DFT results

1. InAlAsBi in P3m1: DFT (PBE) volume of the unit cell 125.3 Å³, number of atoms in the cell 4
2. Sm$_{5}$O$_{4}$(SeO$_{3}$)$_{2}$Cl$_{3}$ in C2/m: r2SCAN meta-GGA conventional cell volume (40 atoms) 685.2 Å³, volume per atom 17.13 Å³
3. HfNbInC in P$\bar{3}$m1: HISS unit-cell volume 131.7 Å³, number of formula units Z 2, volume per atom 16.46 Å³
4. V$_{2}$SeTe$_{3}$ in P3m1: rev-vdW-DF2 cell volume V 143.6 Å³, number of atoms in the cell 6, volume per atom 23.94 Å³
5. CaNdInBr$_{6}$ in P$\bar{3}$1c: r2SCAN+rVV10 unit cell volume 654.5 Å³, number of atoms in the cell 18
6. WTiC$_{2}$ in P$\bar{6}$m2: r2SCAN meta-GGA unit-cell volume 42.10 Å³, number of atoms in the cell 4, volume per atom 10.52 Å³
7. Y$_{3}$Pt$_{2}$Ga in P4/mmm: HSE06 hybrid DFT cell volume (Z = 1) 131.4 Å³
8. SZO in P4mm: r2SCAN+rVV10 cell volume 71.18 Å³, number of atoms in the cell 5
9. murdochite-type Ni6MnO8 in Fm-3m: r2SCAN+U unit cell volume (Z = 4) 579.0 Å³, volume per atom 9.650 Å³
10. Y$_{3}$AlN$_{4}$ in Pm$\bar{3}$m: r2SCAN meta-GGA cell volume V (Z = 1) 108.0 Å³, volume per atom 13.51 Å³
11. Na2ZnSiSe4 in I-4: PET-OMAD-S+D3(BJ) (machine-learned potential) (remark: doubtful: it relaxed to a cell whose proportions differ from the given one's by over 8%) volume of the unit cell 376.8 Å³, number of formula units Z 2
12. Ag2MnVF7 in Imma: PBE+U conventional cell volume (Z = 4) 653.0 Å³